Within r²SCAN+rVV10, KOH·4H2O in No. 14 is found to have a constant-volume specific heat capacity at 298 K of 1.39 J/(g K). spinel magnesium thioaluminate was studied in r²SCAN, where its constant-volume specific heat capacity at 298 K equals 0.727 J/(g K). Y2Te5O13 in No. 2 was studied in r²SCAN+rVV10, where its constant-volume specific heat capacity at 298 K equals 0.383 J/(g K). Within r²SCAN, BiGeSbO6 in No. 149 is found to have a constant-volume specific heat capacity at 298 K of 0.335 J/(g K). Ba3Hf2O5S2 in No. 139 was studied in r²SCAN, where its constant-volume specific heat capacity at 298 K equals 0.286 J/(g K). manganese carbodiimide in No. 166 was studied in r²SCAN, where its constant-volume specific heat capacity at 298 K equals 0.719 J/(g K).